First-principles data

DFT (r2SCAN) predicts that Li6Nd(BO3)3 (P21/c) has an elastic modulus c44 of 43.2 GPa, an elastic modulus c55 of 30.8 GPa, an elastic modulus c66 of 47.5 GPa, an elastic modulus c15 of 17.3 GPa, an elastic modulus c25 of -1.1 GPa and an elastic modulus c35 of 4.0 GPa. DFT (r2SCAN) predicts that ZrTa₂Rh (P4mm) has a shear modulus G of 61.0 GPa, a modulus of elasticity in tension of 165 GPa, a Poisson's ratio of 0.35, a mass density of 13 g cm⁻³, an incompressibility K of 186 GPa and an A_U of 0.82. DFT (r2SCAN) gives LaIr2B2 (Fddd) a shear modulus G of 60 GPa and a modulus of elasticity in tension of 163 GPa. DFT (r2SCAN) predicts that ScZr2Co9 (R-3m) has a magnetisation μ_0M of 0.84 T and a P(E_F) of -49 %. r2SCAN+U gives Pr₂NiZrO₆ (P2₁/c) a ratio of bulk to shear moduli (K/G) of 2.30, a P-wave velocity V_P of 6.22 km s⁻¹, a shear sound velocity of 3.26 km s⁻¹, an average sound velocity of 3.65 km s⁻¹, a Θ_D of 462 K and a κ_min of 1.3 W/m-K. DFT (r2SCAN) predicts that the 99Ru Mössbauer spectrum of BaRuAuP (P4/nmm) has a ruthenium isomer shift referenced to metallic ruthenium of -0.38 mm/s, a Ru quadrupole coupling constant of 0.48 mm/s, an electric field gradient V_zz at Ru of 6.22 ×10²¹ V/m² and a η of the EFG at Ru of 0.00. r2SCAN+SOC predicts that holes in Sr₆Cu(CN₂)₂N₃ (P2₁/c) (remark: The undoped crystal's own electrons and holes change the coefficient by 10 μV/K or more up to 10¹⁸ per cm³ at 900 K, and the second set's often at heavier doping and lower temperature too. Those values hang on the gap, and on giving electrons and holes the same relaxation time. r2SCAN usually makes a gap too narrow. HSE06 gives these bands a gap of 2.31 eV; The holes are so heavy that they may hop rather than move in bands, which the calculation assumes) has a S at carrier concentration 1e+18 cm⁻³ and T = 600 K of 792 uV/K, a S at carrier concentration 1e+19 cm⁻³ and T = 600 K of 594 uV/K, a S at carrier concentration 1e+20 cm⁻³ and T = 600 K of 395 uV/K and a S at carrier concentration 1e+21 cm⁻³ and T = 600 K of 191 uV/K. r2SCAN with HSE06 band edges gives interstitial S (Sᵢ) in Cd₄BeS₅ (I4̄) (growth conditions giving the lowest defect formation energy) a formation energy (charge +2, Fermi level at VBM) of 0.60 eV, a formation energy (charge +1, Fermi level at VBM) of 1.04 eV, a formation energy (charge 0, Fermi level at VBM) of 1.88 eV and a formation energy (charge -2, Fermi level at VBM) of 7.16 eV. r2SCAN+U predicts that FeBO₃ (iron borate) (Pnma) has a root-mean-square displacement of Fe along one axis at 298 K of 0.064 angstrom, a root-mean-square displacement of B along one axis at 298 K of 0.066 angstrom and a root-mean-square displacement of O along one axis at 298 K of 0.072 angstrom. hybrid DFT (HSE06) predicts that SnHfSi2O8 (Cmm2) has a bulk modulus K of 247 GPa. DFT (r2SCAN) gives SrPd₂Au₄ (I4/mmm) a worst-axis resistivity scaling figure of merit ρ_0 × λ of 31.5 ×10⁻¹⁶ Ω m². HSE06+SOC predicts that electrons in BaBi₂O₆ (P3̄1m) has a S at carrier concentration 1e+18 cm⁻³ and T = 300 K of -395 uV/K, a S at carrier concentration 1e+19 cm⁻³ and T = 300 K of -205 uV/K and a S at carrier concentration 1e+20 cm⁻³ and T = 300 K of -66 uV/K. hybrid DFT (HSE06) predicts that NaNO (P2₁/c) has a clamped-ion dielectric permittivity ε(∞) of 2.45, an index of refraction of 1.57, a n_max − n_min of 0.164, a normal-incidence reflectivity from ε_∞ of 0.049 and an electronic polarisability of 2.70 Å³ per formula unit. r2SCAN+rVV10 gives AlTaWO₇ (C2/m) a V/N of 10.7 Å3/atom. DFT (r2SCAN) gives LiSr₂SiO₄F (P2₁/m) (at a temperature of 300 K) a third-order force as a percentage of the second-order force for classical thermal displacements of 17, a 4ph percentage of the scattering rate of heat-carrying modes of 28 and a percentage of κ_lat carried by phonon coherences of 41. hybrid DFT (HSE06) predicts that cubic lead magnesium tungstate has a calculated band-gap energy of 3.52 eV. r2SCAN shifted to the HSE06 gap gives Ba₂CmF₈ (C2/m) a RI at 589 nm (along b) of 1.73, a refractive index at 6° from [001] at a wavelength of 589 nm of 1.78 and a RI at 589 nm (almost normal to the bc plane) of 1.86. r2SCAN+rVV10 predicts that double-layer GaSnTe has a k_n of 34.7 GPa/nm, a shear stiffness per unit area of 10.6 GPa/nm and an interlayer distance between facing atomic planes of 3.43 angstrom. r2SCAN+rVV10 gives Ag₅Os₂Cl₁₂ (P1̄) a formation energy from the elements of -0.61 eV per atom. PET-OMat-S+D3(BJ) (machine-learned potential) predicts that Ti₂PtNiSi₂ (R3m) has a V/N of 15.3 Å3/atom. PET-MAD-S 1.6 (machine-learned potential) gives In2Al3AsP4 (R3m) a V/N of 23.0 Å3/atom. DFT (r2SCAN) gives Nb3Ge2 (P4/mbm) a bulk modulus K of 187 GPa. PET-OMat-S (machine-learned potential) gives AgCu4NiIn2 (Pm) a formation energy from the elements of 0.02 eV per atom. hybrid DFT (HSE06) gives Y10PN (P2/m) (+3% biaxial strain in the (001) plane, other dimensions held) a mean density of states in a window of roughly ±0.4 eV centred on E_F of 1.056 states/eV per atom, a strain energy per atom of 20.24 meV per atom and an average in-plane stress (σ_xx + σ_yy)/2 (tensile > 0) of 3.398 GPa. r2SCAN+rVV10 predicts that P63/mmc Lu(0001) on Fm-3m TiC(100) has a separation work of 3.19 J m-2, a minimum distance across the interface d_min of 2.35 angstrom and an interfacial contact potential of -1.08 eV. DFT (r2SCAN) gives Ho₂OsB₆ (Pbam) a reflectivity for light of wavelength 450 nm of 44 %, a reflectivity for light of wavelength 550 nm of 44 %, a reflectivity for light of wavelength 633 nm of 44 % and a reflectivity for light of wavelength 650 nm of 44 %. DFT (r2SCAN) gives La6N2O2Se3S (Cm) an electron effective mass m* of 0.95 m_0. r2SCAN+SOC gives Al₄SiC₄ (P6₃mc) a n_i(900 K) of 2.3e+16 cm⁻³. DFT (r2SCAN) gives CsNbO3 (P21/c) (at 600 K) a third-order force as a percentage of the second-order force for classical thermal displacements of 22, a 4ph percentage of the scattering rate of heat-carrying modes of 17 and a percentage of κ_lat carried by phonon coherences of 56. DFT (r2SCAN) gives Ga₂IrO₆ (P312) a total magnetic moment per atom of 0.00 μB/atom. r2SCAN+rVV10 gives amorphous Sn61Si27In12 oxide (remark: a learned potential made the glass) a ρ of 5.481 g cm⁻³, a modulus of elasticity in tension of 104.838 GPa, a ⟨CN_cation⟩ of 5.289, an average bond length of 1.989 angstrom and a formation energy of -2.042 eV per atom. DFT (r2SCAN) predicts that KPr(CO₃)₂ (C2/c) has an electron effective mass perpendicular to the bc plane of 0.98 m_0, an electron effective mass along b of 1.1 m_0 and an electron effective mass along c of 4.5 m_0.